We ran r2SCAN shifted to the HSE06 gap on Na3TmBi2S6 (C2/m) and found that its refractive index at long wavelengths is 2.63, its electronic permittivity is 6.92, its refractive index at 589 nm is 2.86, its birefringence at long wavelengths is 0.216, its birefringence at 589 nm is 0.293 and its Abbe number is 9.1.
We ran r2SCAN shifted to the HSE06 gap on KGaC2O6 (R-3) and found that its refractive index at long wavelengths is 1.62, its electronic permittivity is 2.63, its refractive index at 589 nm is 1.64, its birefringence at long wavelengths is 0.170, its birefringence at 589 nm is 0.179 and its Abbe number is 61.
When ZrLi2I6 (R-3) is calculated with r2SCAN+rVV10 shifted to the HSE06 gap, the refractive index at long wavelengths is 2.27, the electronic permittivity is 5.16, the refractive index at 589 nm is 2.50, the birefringence at long wavelengths is 0.011, the birefringence at 589 nm is 0.003 and the onset of direct absorption at 1 per μm is 2.67 eV.
When YPbTlCl6 (P-31c) is calculated with r2SCAN shifted to the HSE06 gap with spin–orbit coupling, the refractive index at long wavelengths is 1.88, the electronic permittivity is 3.54, the refractive index at 589 nm is 1.94, the birefringence at long wavelengths is 0.055, the birefringence at 589 nm is 0.062 and the Abbe number is 21.
We ran r2SCAN+rVV10 shifted to the HSE06 gap on ZnAmCl4 (I41/a) and found that its refractive index at long wavelengths is 1.93, its electronic permittivity is 3.72, its refractive index at 589 nm is 2.02, its birefringence at long wavelengths is 0.022, its birefringence at 589 nm is 0.034 and its onset of direct absorption at 1 per μm is 2.73 eV.
When iridium(III) sulfide (R-3c) is calculated with r2SCAN shifted to the HSE06 gap, the refractive index at long wavelengths is 3.72, the electronic permittivity is 13.8, the refractive index at 589 nm is 4.54, the birefringence at long wavelengths is 0.035, the birefringence at 589 nm is 0.148 and the onset of direct absorption at 1 per μm is 2.20 eV.
We ran r2SCAN+rVV10 shifted to the HSE06 gap on CsSbBr6 (C2/m) and found that its refractive index at long wavelengths is 2.02, its electronic permittivity is 4.08, its refractive index at 589 nm is 2.35, its birefringence at long wavelengths is 0.084, its birefringence at 589 nm is 0.165 and its onset of direct absorption at 1 per μm is 1.81 eV.
When ThPbTl2Se4 (P2/m) is calculated with r2SCAN shifted to the HSE06 gap with spin–orbit coupling, the refractive index at long wavelengths is 3.11, the electronic permittivity is 9.68, the refractive index at 589 nm is 3.71, the birefringence at long wavelengths is 0.062, the birefringence at 589 nm is 0.143 and the onset of direct absorption at 1 per μm is 1.65 eV.
We ran r2SCAN+rVV10 shifted to the HSE06 gap on Rb2RuCl2F4 (C2/m) and found that its refractive index at long wavelengths is 1.70, its electronic permittivity is 2.89, its refractive index at 589 nm is 1.76, its birefringence at long wavelengths is 0.207, its birefringence at 589 nm is 0.257 and its onset of direct absorption at 1 per μm is 2.24 eV.
When MnPuCl5 (C2/c) is calculated with r2SCAN+U+rVV10 shifted to the HSE06 gap, the refractive index at long wavelengths is 1.69, the electronic permittivity is 2.87, the refractive index at 589 nm is 1.72, the birefringence at long wavelengths is 0.035, the birefringence at 589 nm is 0.043 and the Abbe number is 38.
We ran r2SCAN shifted to the HSE06 gap on Na4BiIn3O8 (R-3m) and found that its refractive index at long wavelengths is 2.00, its electronic permittivity is 3.98, its refractive index at 589 nm is 2.07, its birefringence at long wavelengths is 0.112, its birefringence at 589 nm is 0.126 and its onset of direct absorption at 1 per μm is 3.59 eV.
When SrAsF10B (Pnma) is calculated with r2SCAN shifted to the HSE06 gap, the refractive index at long wavelengths is 1.38, the electronic permittivity is 1.92, the refractive index at 589 nm is 1.39, the birefringence at long wavelengths is 0.002, the birefringence at 589 nm is 0.002 and the Abbe number is 120.
We ran r2SCAN+rVV10 shifted to the HSE06 gap on TaTl2RbCl8 (P2/m) and found that its refractive index at long wavelengths is 2.00, its electronic permittivity is 4.01, its refractive index at 589 nm is 2.23, its birefringence at long wavelengths is 0.151, its birefringence at 589 nm is 0.407 and its onset of direct absorption at 1 per μm is 2.34 eV.
We ran r2SCAN shifted to the HSE06 gap on AgLiTe (F-43m) and found that its refractive index at long wavelengths is 2.96, its electronic permittivity is 8.78, its refractive index at 589 nm is 3.35, its onset of direct absorption at 1 per μm is 1.15 eV, its calculated onset above band gap is 0.04 eV and its onset of direct absorption at 10 per μm is 2.29 eV.
When CaMnS2O8 (C2/m) is calculated with r2SCAN+U shifted to the HSE06 gap, the refractive index at long wavelengths is 1.62, the electronic permittivity is 2.63, the refractive index at 589 nm is 1.63, the birefringence at long wavelengths is 0.024, the birefringence at 589 nm is 0.024 and the Abbe number is 73.
When Cs3AuI2 (Immm) is calculated with r2SCAN+rVV10 shifted to the HSE06 gap, the refractive index at long wavelengths is 1.83, the electronic permittivity is 3.33, the refractive index at 589 nm is 1.90, the birefringence at long wavelengths is 0.002, the birefringence at 589 nm is 0.006 and the Abbe number is 15.
We ran r2SCAN+U shifted to the HSE06 gap on Ba8CoTi3Si8O32 (P4) and found that its refractive index at long wavelengths is 1.77, its electronic permittivity is 3.15, its refractive index at 589 nm is 1.81, its birefringence at long wavelengths is 0.060, its birefringence at 589 nm is 0.063 and its Abbe number is 28.
When ordered Mg0.5Cd0.5Se (P-4m2) is calculated with r2SCAN+rVV10 shifted to the HSE06 gap, the refractive index at long wavelengths is 2.27, the electronic permittivity is 5.14, the refractive index at 589 nm is 2.42, the birefringence at long wavelengths is 0.003, the birefringence at 589 nm is 0.006 and the onset of direct absorption at 1 per μm is 2.53 eV.
When AuBi3O6 (Cmc21) is calculated with r2SCAN shifted to the HSE06 gap, the refractive index at long wavelengths is 2.38, the electronic permittivity is 5.67, the refractive index at 589 nm is 2.50, the birefringence at long wavelengths is 0.201, the birefringence at 589 nm is 0.261 and the Abbe number is 13.
We ran r2SCAN shifted to the HSE06 gap on NpDyLi2O6 (R-3) and found that its refractive index at long wavelengths is 2.08, its electronic permittivity is 4.33, its refractive index at 589 nm is 2.16, its birefringence at long wavelengths is 0.030, its birefringence at 589 nm is 0.041 and its Abbe number is 17.
When AlAgGeSe4 (I-4) is calculated with r2SCAN+rVV10 shifted to the HSE06 gap, the refractive index at long wavelengths is 2.56, the electronic permittivity is 6.57, the refractive index at 589 nm is 2.81, the birefringence at long wavelengths is 0.050, the birefringence at 589 nm is 0.029 and the onset of direct absorption at 1 per μm is 2.61 eV.
We ran r2SCAN shifted to the HSE06 gap on double perovskite RuGdSr2O6 and found that its refractive index at long wavelengths is 2.23, its electronic permittivity is 4.99, its refractive index at 589 nm is 2.38, its birefringence at long wavelengths is 0.012, its birefringence at 589 nm is 0.026 and its onset of direct absorption at 1 per μm is 2.93 eV.
When Ga3In14Pt2O8F15 (R-3) is calculated with r2SCAN shifted to the HSE06 gap, the refractive index at long wavelengths is 2.17, the electronic permittivity is 4.73, the refractive index at 589 nm is 2.33, the birefringence at long wavelengths is 0.017, the birefringence at 589 nm is 0.032 and the Abbe number is 8.8.
We ran r2SCAN shifted to the HSE06 gap on SnRuFeTi (F-43m) and found that its refractive index at long wavelengths is 6.02, its electronic permittivity is 36.3, its refractive index at 589 nm is 4.21, its onset of direct absorption at 1 per μm is 0.35 eV, its calculated onset above band gap is 0.27 eV and its onset of direct absorption at 10 per μm is 0.99 eV.
We ran r2SCAN+rVV10 shifted to the HSE06 gap on C14H16N4S2Si (P-1) and found that its refractive index at long wavelengths is 1.82, its electronic permittivity is 3.31, its refractive index at 589 nm is 1.87, its birefringence at long wavelengths is 0.130, its birefringence at 589 nm is 0.156 and its Abbe number is 20.
When LuScS2Cl2 (Pmm2) is calculated with r2SCAN+rVV10 shifted to the HSE06 gap, the refractive index at long wavelengths is 2.17, the electronic permittivity is 4.72, the refractive index at 589 nm is 2.27, the birefringence at long wavelengths is 0.212, the birefringence at 589 nm is 0.280 and the Abbe number is 15.
We ran r2SCAN shifted to the HSE06 gap on AlYbLiF6 (P-31c) and found that its refractive index at long wavelengths is 1.44, its electronic permittivity is 2.08, its refractive index at 589 nm is 1.45, its birefringence at long wavelengths is 0.002, its birefringence at 589 nm is 0.002 and its Abbe number is 54.
We ran r2SCAN+rVV10 shifted to the HSE06 gap on UPb2Ag2S6 (C2/m) and found that its refractive index at long wavelengths is 2.87, its electronic permittivity is 8.25, its refractive index at 589 nm is 3.44, its birefringence at long wavelengths is 0.245, its birefringence at 589 nm is 0.335 and its onset of direct absorption at 1 per μm is 1.90 eV.
When LaCaLiS3 (Pnma) is calculated with r2SCAN shifted to the HSE06 gap, the refractive index at long wavelengths is 2.34, the electronic permittivity is 5.46, the refractive index at 589 nm is 2.46, the birefringence at long wavelengths is 0.045, the birefringence at 589 nm is 0.066 and the Abbe number is 13.
When Cs2LiAs (Cmcm) is calculated with r2SCAN+rVV10 shifted to the HSE06 gap, the refractive index at long wavelengths is 2.48, the electronic permittivity is 6.16, the refractive index at 589 nm is 3.25, the birefringence at long wavelengths is 0.063, the birefringence at 589 nm is 0.295 and the onset of direct absorption at 1 per μm is 1.96 eV.
When Cs2PbSn2S4 (C2/m) is calculated with r2SCAN+rVV10 shifted to the HSE06 gap, the refractive index at long wavelengths is 2.74, the electronic permittivity is 7.52, the refractive index at 589 nm is 3.15, the birefringence at long wavelengths is 0.519, the birefringence at 589 nm is 1.230 and the onset of direct absorption at 1 per μm is 1.43 eV.
When C10H11Cl5N2Re (P21/m) is calculated with r2SCAN+rVV10 shifted to the HSE06 gap, the refractive index at long wavelengths is 1.84, the electronic permittivity is 3.39, the refractive index at 589 nm is 1.89, the birefringence at long wavelengths is 0.180, the birefringence at 589 nm is 0.189 and the Abbe number is 20.